Simulation summary

Rb2BiH [Cmcm] was studied in r²SCAN, where its net spin moment equals 0.0 Bohr magnetons per atom.
Cr3Si-type V3Pt was studied in GGA-PBEsol, where its lowest q = 0 optical phonon frequency ν_opt (minus sign if imaginary) equals 92.89 1/cm.
Within r²SCAN, Mn3Ni8Cu2Ga3 [P4/mmm] is found to have a formation energy of -0.3 eV/atom.
In the lab, BP (F-43m) shows a cohesive energy of 5.04 eV per atom (heats of formation). In the lab, BP (sphalerite, F-43m) shows a density of 2.89 g/cm³ (300 K, pycnometry). Within r²SCAN, wurtzite BP [P63mc] is found to have a crystal density of 2.97 g cm⁻³, an energy relative to competing phases of 14 meV/atom and a cohesive energy of the solid of 5.26 eV/atom.
BiTeF [P3m1] was studied in HSE06, where its calculated Eg (direct) equals 1.69 eV.
Cs2ScGaS4 [C2] was studied in HSE06, where its net spin moment equals 0.0 Bohr magnetons per atom.
Within HSE06, SiHClF6 [P1] is found to have a calculated energy gap of 5.3 eV.
Within PBE+D3(BJ), a sheet of SnSiS2Se2 [Pm] (1 layer) is found to have a cleavage energy of 0.3 J m⁻².
TlCuHgTeSe [Pnma] was studied in r²SCAN+rVV10, where its calculated energy gap equals 0.1 eV.
InAlN2 [I-42d] was studied in LAK (remark: doubtful: it includes the strain energy of another functional's geometry), where its E − E(Cm) equals -55.27 meV/atom.
Within r²SCAN, KVO2(OH)2 [Fdd2] is found to have a net spin moment of 0.0 Bohr magnetons per atom.
hexagonal elpasolite Cs2NaAlF6 [R-3m] was studied in r²SCAN, where its occupied Cs p-band center equals -4.29 eV and its energy gap from the top of the Cs p band up to the bottom of the F p band equals -0.52 eV.
Ba2SrTi3O9 [Cmm2] was studied in r²SCAN, where its formation energy equals -3.4 eV/atom.
Within r²SCAN, elpasolite K2NaInF6 is found to have a calculated energy gap of 6.4 eV.
In experiments on AgCl (Fm-3m), the refractive index is 2.07 (printed as n_e). CsCl-type AgCl was studied in r²SCAN, of the electrons alone, at long wavelengths, where its refractive index n equals 2.253 and its n_max − n_min equals 0.000.
Within r²SCAN, CaMnF4 [I41/amd] is found to have a crystal density of 3.81 g cm⁻³, an energy relative to competing phases of 30 meV/atom and a cohesive energy of the solid of 5.01 eV/atom.